Calculated properties

[PBEsol] Ag2ZnSnS3Te (P1, triclinic), Cl-on-Te substitution, 1 out of 5 (remark: doubtful: the moment doesn't fit the electron count, so bands are partly filled on this k-mesh): net spin magnetic moment per cell = 0.722 μB, largest atomic spin magnetic moment = 0.087 μB
[r2SCAN] ordered In0.5Ga0.5P (R-3m, rhombohedral), neutral In vacancy, calculated in a cell of 32 atoms (remark: doubtful: the moment doesn't fit the electron count, so bands are partly filled on this k-mesh): net spin magnetic moment per cell = 0.556 μB, largest atomic spin magnetic moment = 0.069 μB
[rVV10] PbN2S2 (P2_12_12_1, orthorhombic), neutral N vacancy (1-fold site), calculated in a cell of 40 atoms: net spin magnetic moment per cell = 1 μB, largest atomic spin magnetic moment = 0.313 μB
[OFR2] MgCu2SiS4 (Pmn2_1, orthorhombic), Nb-on-Cu substitution, 1 out of 8: net spin magnetic moment per cell = 4 μB, largest atomic spin magnetic moment = 2.041 μB
[PBEsol] β-magnesium pyrovanadate, As-on-O substitution (site 2 of 7), 3.57% As doping: net spin magnetic moment per cell = 3 μB, largest atomic spin magnetic moment = 0.669 μB
[HSE06] ordered ZnS0.25Se0.75 (P-4m2, tetragonal), Cu-on-Zn substitution (next to 4 Se), 1 out of 16 (remark: doubtful): net spin magnetic moment per cell = 1 μB, largest atomic spin magnetic moment = 0.261 μB
[TASK] Na2SrSnI6 (R3, rhombohedral), Te-on-I substitution (site 1 of 2), 1 out of 18: net spin magnetic moment per cell = 1 μB, largest atomic spin magnetic moment = 0.247 μB
[LDA] Zr2TiGeO8 (I-4, tetragonal), Ga-on-Ge substitution, 1 out of 4 (remark: doubtful: the moment doesn't fit the electron count, so bands are partly filled on this k-mesh): net spin magnetic moment per cell = 0.547 μB, largest atomic spin magnetic moment = 0.041 μB